According to the RPA on the rivals' mixture (on r2SCAN's orbitals), Ti3Ru3OsSb2 [R3m] has a ΔE_RPA relative to the competing phase mixture of 42 meV atom⁻¹.